Computed values

- Y5SbS4 (Immm): r²SCAN states at Fermi level with spin-orbit coupling 0.43 per eV per atom
- PbPdO2 (Imma, No. 74): r²SCAN states at Fermi level with spin-orbit coupling 0.014 per eV per atom
- YCuAuGa2 (P4/nmm, No. 129): r²SCAN states at Fermi level with spin-orbit coupling 0.43 per eV per atom
- IrO2F (Cc, No. 9): r²SCAN states at Fermi level with spin-orbit coupling 0.28 per eV per atom, cohesive energy with spin-orbit coupling 4.28 eV/atom